Simulation summary

Formula & Space group & Case & Method & Remark & Result \\
\hline
trigonal LiMnFeF6 & P321, trigonal & - & r2SCAN with spin–orbit coupling & - & magnetic anisotropy energy density 0.024 MJ/m³; MAE 0.0074 meV per magnetic atom \\
NiAs-type iron monoantimonide & - & - & r2SCAN & - & G-modulus 50 GPa \\
Lu2Co(SO4)2(TeO3)2 & P-1 & - & r2SCAN+U & - & centroid of the Lu-projected phonon DOS 128 cm⁻¹; centroid of the Co-projected phonon DOS 214 cm⁻¹; centroid of the Te-projected phonon DOS 186 cm⁻¹; centroid of the S-projected phonon DOS 691 cm⁻¹; centroid of the O-projected phonon DOS 480 cm⁻¹ \\
2D heterostructure WSeTe/PtO2 & - & - & r2SCAN+rVV10 & unreliable, as it has next to no gap & areal binding energy 18.3 meV/Å^2; interlayer distance 3.18 angstrom; interface dipole -0.413 eV \\
orthorhombic SrScAlTeSe3 & Aem2, orthorhombic & - & r2SCAN+D3(BJ)-ATM+SOC & - & harmonic mean of the directional hole effective masses 0.701 m0 \\
orthorhombic RuSbAs & Pmn21, orthorhombic & for T = 600 K & r2SCAN & - & lattice contribution to the thermal conductivity along a within one grain of size 100 nm 9.4 W/mK; lattice thermal conductivity along the b axis within a single 100 nm grain 7.0 W/mK; grain-interior phonon thermal conductivity parallel to c at 100 nm grain size 7.8 W/mK \\
monoclinic NaV2Cl6 & C2/m, monoclinic & - & r2SCAN+U & - & interband ε2 at 0.5 eV 0.41; interband ε2 at 0.75 eV 0.45; interband ε2 at 1 eV 0.33; interband ε2 at 1.25 eV 0.05; interband ε2 at 1.5 eV 0.00; interband ε2 at 2 eV 0.00 \\
BaFe(AsO4)2 & C2 & - & r2SCAN+U shifted to the HSE06 gap & - & calculated onset–gap separation (E_onset − E_gap) 0.06 eV; direct absorption edge (α = 10 μm⁻¹) 2.60 eV; coefficient of direct absorption for 589 nm light 0.00 per μm; ideal solar cell efficiency for a 0.5 μm thick absorber with direct absorption only 16.2 % \\
tetragonal VMoNi8 & P4/m, tetragonal & - & HSEsol & - & density of states N(E) averaged over approximately EF ± 0.2 eV 0.567 states/eV per atom \\
orthorhombic lithium uranate & Pnma, orthorhombic & - & r2SCAN & - & uranium electric field gradient (Vzz) 42.3 ×10²¹ V/m²; ηQ(U) 0.17 \\
Cs3CaGe2Br9 & P-3m1 & - & r2SCAN+rVV10 shifted to the HSE06 gap & - & refractive index at 589 nm (E ⊥ c) 2.24; RI at 589 nm (along c) 2.22 \\
monoclinic La2AlSn2 & C2/m, monoclinic & - & r2SCAN & - & plasma frequency ωp 1.67 eV; rms band velocity at the Fermi level 3.46 ×10⁵ m/s; figure of merit ρ0λ 64.8 ×10⁻¹⁶ Ω m²; ħω_p,min 1.34 eV; largest intraband plasma frequency 1.92 eV; ρλ along the most favorable axis 51.5 ×10⁻¹⁶ Ω m² \\
monoclinic Mn3SiS2F6 & C2, monoclinic & - & HSE06 & - & electronic part of the relative permittivity (εel) 3.36; refractive index 1.83; birefringence 0.108; below-bandgap Fresnel reflectance 0.086; high-frequency polarizability α∞ 17.9 Å³ per formula unit \\
Rb2MgHfS4 & P2/c & - & HSE06 & - & calculated Eg (direct) 3.03 eV; bandgap calculated with spin–orbit coupling (SOC) 2.98 eV \\
double perovskite cesium sodium lanthanum chloride & - & - & r2SCAN with spin–orbit coupling & - & r²SCAN energy gap with spin-orbit interaction 5.31 eV \\
rhombohedral Th2CN & R-3m, rhombohedral & - & PBEsol with the coupling to phonons & - & γ 4.73 mJ/(mol K²) \\